In₃GaSbPAs₂ (space group Cm) by DFT-r2SCAN => unit-cell volume 445.8 Å³, number of formula units Z 2
CaAg₂PuS₄ (space group I-4m2) by DFT-r2SCAN => unit-cell volume (Z = 2) 348.5 Å³, volume per atom 21.78 Å³